Simulation summary

palladium diarsenide (space group C2/c), calculated at 600 K by r²SCAN → median phonon group velocity (heat-carrying modes, κ_max direction) 2.0 km s⁻¹, median lifetime of phonons carrying heat along the best-conducting direction 19 ps
Ca3AlSb3 (space group Pnma), at 600 K by r²SCAN+rVV10 → median phonon group velocity (heat-carrying modes, κ_max direction) 1.6 km s⁻¹, median lifetime of phonons carrying heat along the best-conducting direction 5.3 ps
Al5As2PSe3 (space group Pmm2), at 600 K by r²SCAN → median phonon group velocity (heat-carrying modes, κ_max direction) 2.0 km s⁻¹, median lifetime of phonons carrying heat along the best-conducting direction 11 ps
BaHfGe2O7 (space group C2), calculated at 300 K by r²SCAN → median speed of heat-carrying phonons along the lowest-κ direction 1.9 km s⁻¹, median phonon scattering time for heat-carrying modes in the direction of poorest heat conduction 6.1 ps